Calculated properties

Formula  Symmetry  System  Theory  Result  measured
BaInSn3  I4mm  -  a learned potential, harmonic, at constant volume, on a structure that the potential relaxed and DFT didn't  lattice specific heat C_v at 298 K (harmonic phonons, ML potential) 122.5 J/(mol K)  -
α-caesium chloride (CsCl)  -  at p = 3 GPa  PET-OMAD-S (machine-learned potential)  average linear thermal expansion coefficient at 300 K 26.42 ppm/°C; thermodynamic Grüneisen parameter γ_th at 300 K 1.914; isobaric heat capacity C_p at T = 300 K 50.96 J/(mol K); entropy S at T = 298.15 K 90.44 J/(mol K)  CsCl (Pm-3m) at ambient pressure: linear thermal expansion coefficient 50 10⁻⁶/K (298 K), Grüneisen parameter 1.97 (at normal volume (V/V0 = 1)), heat capacity 52.47 J/(mol K) (single crystal, 298.15 K), standard entropy 101.17 J/(mol K) (298 K)